Within r2SCAN + spin-orbit coupling, Sc2FeRu3 (space group #166) is found to have an orbital moments (spins along c, Sc) of -0.006 μB, an orbital moments (spins along c, Fe) of 0.047 μB, an orbital moments (spins along c, Ru) of 0.011 μB, an orbital moments (spins along a, Sc) of -0.003 μB, an orbital moments (spins along a, Fe) of 0.057 μB and an orbital moments (spins along a, Ru) of 0.009 μB.

alpha-Cu2P2O7 (T/K = 300) was studied in r2SCAN, where its isochoric heat capacity equals 2.45 MJ/(m³ K).